Simulation summary

Compound	Space group	Case	Theory	Result
monoclinic Br8 Ce2 Sn1	C2/m, monoclinic	-	r2SCAN+rVV10	zz component of the Sn electric-field-gradient tensor in its principal axis system 6.21 ×10²¹ V/m²; Sn-site field-gradient asymmetry parameter 0.11
monoclinic Ga3 Ir1 Mg3	C2/m, monoclinic	-	r2SCAN	average Bader volume of Mg 6.9 Å³; average Bader volume of Ir 30.7 Å³; average Bader volume of Ga 26.1 Å³
BaZn2Al	R-3m	(11-20) surface, 6.6 Å film	HSE06	electronic density of states near the Fermi level (within about 0.2 eV) 0.375 states/eV per atom
BaO(100)/GaAs(110)	-	-	r2SCAN+rVV10 with HSE06 band edges	valence band offset ΔE_v (positive if lower in the substrate) 0.381 eV; conduction band offset ΔE_c (positive if lower in the substrate) 2.30 eV
monoclinic Cs1 H2 N1	P21/m, monoclinic	-	AM05	lowest zone-centre optic mode frequency (negative when imaginary) 37.82 cm⁻¹; relative permittivity ε_r (electronic contribution, averaged over directions) 2.805; direction-averaged n(0) 1.675
triclinic MgCoCl4·8H2O	P-1, triclinic	-	r2SCAN+U+rVV10	average Bader volume of Mg 4.6 Å³; average Bader volume of Co 10.0 Å³; average Bader volume of O 17.2 Å³; average Bader volume of H 2.1 Å³; average Bader volume of Cl 29.8 Å³
TaBO4	I41/amd	temperature: 300, mass of: Ta, mass: 92.9	Boltzmann equation in r2SCAN, with Ta's mass set to 92.9	Tr(κ_ph)/3 at T = 300 K from the phonon Boltzmann equation at the r2SCAN level, with one atomic species assigned a different mass 47.42 W/m·K; largest principal value of the r2SCAN BTE lattice thermal conductivity tensor at 300 K with the mass of one element artificially altered 55.56 W/m·K; lowest directional κ_L at 300 K (r2SCAN, phonon BTE, mass of one element altered) 43.34 W/m·K; κ_L,max/κ_L,min at 300 K (r²SCAN, BTE, mass of one element modified) 1.28; direction-averaged κ_L at 300 K without isotope scattering (r2SCAN phonon BTE, modified atomic mass for one element) 47.63 W/m·K; average phonon linewidth-to-frequency ratio at 300 K from the r2SCAN Boltzmann transport equation with the mass of one element modified 0.60 %
orthorhombic Cr3 Mn2 V3	Pmmm, orthorhombic	-	r2SCAN	worst-axis ρ_0λ 16.2 ×10⁻¹⁶ Ω m²; transport spin polarization -2 %